Simulation summary

| compound | space group | method | unit cell volume [Å³] | number of formula units Z |
|---|---|---|---|---|
| AsH₄Br | #129 | HSE06+D3 | 166.8 | 2 |